Computed values

## MnRu7Si4 in No. 8, small pair separation
GGA-PBEsol results
remark: doubtful: the reference from which the result counts may be unsound
defect pairing energy (negative when pairing is favourable): -0.083 eV

## LiHg11Se6Te6 in No. 8, small pair separation
MACE-MPA-0+D3(BJ) (machine-learned potential) results
defect pairing energy (negative when pairing is favourable): 0.468 eV